DFT results

Sc2Rh4CuPtB2 (I4/mmm) was studied in HSE, where its conventional cell volume (20 atoms) equals 273.0 Å³. Ba2SnTiO6 (Fm-3m) was studied in GGA-PBEsol, where its volume of the conventional unit cell (Z = 4) equals 531.8 Å³. Within r²SCAN, Ca2Pd2Sb (P4/mbm) is found to have a volume of the conventional unit cell of 225.4 Å³ and a number of atoms in the cell of 10. Within vdW-DF-cx, hexagonal YAlO3 (P63/mmc) is found to have a cell volume V (10 atoms) of 117.6 Å³.